Simulation summary

crystal, symmetry, method, low-frequency dielectric constant
CaYO(BO₃), Pnma, DFT (r2SCAN), 10.1